Calculated properties

Within DFT (PBEsol), XA-type Mn2FeAl (remark: doubtful) is found to have a C12 of 145.6 GPa, a C44 of 121.7 GPa, a largest local spin magnetic moment μ_spin of 2.290 Bohr magnetons, a VRH Poisson's ratio of 0.299, a longitudinal acoustic velocity (polycrystalline average) of 6.322 km/s and an aggregate shear-wave velocity VS of 3.385 km/s.
Within DFT (PBEsol), MnSc2O (space group R3m) is found to have a C12 of 71.36 GPa, a C13 of 42.02 GPa, a C33 of 222.7 GPa, a C44 of 51.29 GPa, a largest local spin magnetic moment μ_spin of 3.030 Bohr magnetons and a VRH Poisson's ratio of 0.248.